First-principles data

Hg5CrO6 (C2/c) was studied in r2SCAN+U shifted to the HSE06 gap, where its refractive index at long wavelengths equals 2.43, its electronic permittivity equals 5.90, its refractive index at 589 nm equals 2.68, its birefringence at long wavelengths equals 0.300, its birefringence at 589 nm equals 0.443 and its onset of direct absorption at 1 per μm equals 2.40 eV.

Within r2SCAN shifted to the HSE06 gap, Gd₂GeB₂O₈ (Pbcn, orthorhombic) is found to have a refractive index at long wavelengths of 1.83, an electronic permittivity of 3.35, a refractive index at 589 nm of 1.85, a birefringence at long wavelengths of 0.038, a birefringence at 589 nm of 0.039 and a Abbe number of 67.

Na3BiO3 (I-43m) was studied in r2SCAN shifted to the HSE06 gap, where its refractive index at long wavelengths equals 1.89, its electronic permittivity equals 3.56, its refractive index at 589 nm equals 1.96, its Abbe number equals 16, its onset of direct absorption at 1 per μm equals 4.18 eV and its calculated onset above band gap equals 0.05 eV.

KSbSeS (C2) was studied in r2SCAN+rVV10 shifted to the HSE06 gap, where its refractive index at long wavelengths equals 2.52, its electronic permittivity equals 6.36, its refractive index at 589 nm equals 2.90, its birefringence at long wavelengths equals 0.591, its birefringence at 589 nm equals 0.859 and its onset of direct absorption at 1 per μm equals 2.11 eV.

Within r2SCAN shifted to the HSE06 gap, BiGa₃(BO₃)₄ (R32, rhombohedral) is found to have a refractive index at long wavelengths of 1.89, an electronic permittivity of 3.58, a refractive index at 589 nm of 1.92, a birefringence at long wavelengths of 0.074, a birefringence at 589 nm of 0.079 and a Abbe number of 43.

Within r2SCAN+rVV10 shifted to the HSE06 gap, Rb3Mg2US6 (C2/m) is found to have a refractive index at long wavelengths of 2.12, an electronic permittivity of 4.51, a refractive index at 589 nm of 2.21, a birefringence at long wavelengths of 0.075, a birefringence at 589 nm of 0.100 and a Abbe number of 16.

CrPS (P2₁3, cubic) was studied in r2SCAN shifted to the HSE06 gap, where its refractive index at long wavelengths equals 3.40, its electronic permittivity equals 11.5, its refractive index at 589 nm equals 4.03, its onset of direct absorption at 1 per μm equals 2.43 eV, its calculated onset above band gap equals 0.22 eV and its onset of direct absorption at 10 per μm equals 2.54 eV.

Pd2Se3 (Pmmn) was studied in r2SCAN+rVV10 shifted to the HSE06 gap, where its refractive index at long wavelengths equals 3.34, its electronic permittivity equals 11.2, its refractive index at 589 nm equals 4.39, its birefringence at long wavelengths equals 0.353, its birefringence at 589 nm equals 0.501 and its onset of direct absorption at 1 per μm equals 1.63 eV.

C10H14ClNO3 (P21) was studied in r2SCAN+rVV10 shifted to the HSE06 gap, where its refractive index at long wavelengths equals 1.68, its electronic permittivity equals 2.81, its refractive index at 589 nm equals 1.71, its birefringence at long wavelengths equals 0.155, its birefringence at 589 nm equals 0.173 and its Abbe number equals 31.

RbK₂BiSe₃ (P2₁3, cubic) was studied in r2SCAN shifted to the HSE06 gap + SOC, where its refractive index at long wavelengths equals 2.21, its electronic permittivity equals 4.89, its refractive index at 589 nm equals 2.46, its onset of direct absorption at 1 per μm equals 2.64 eV, its calculated onset above band gap equals 0.02 eV and its onset of direct absorption at 10 per μm equals 2.69 eV.

Within r2SCAN shifted to the HSE06 gap, MgTeO4 (Pbcn) is found to have a refractive index at long wavelengths of 1.86, an electronic permittivity of 3.45, a refractive index at 589 nm of 1.89, a birefringence at long wavelengths of 0.082, a birefringence at 589 nm of 0.085 and a Abbe number of 37.

Within r2SCAN+rVV10 shifted to the HSE06 gap, TlCuScCl₆ (C2, monoclinic) is found to have a refractive index at long wavelengths of 1.92, an electronic permittivity of 3.68, a refractive index at 589 nm of 2.07, a birefringence at long wavelengths of 0.157, a birefringence at 589 nm of 0.313 and an onset of direct absorption at 1 per μm of 2.39 eV.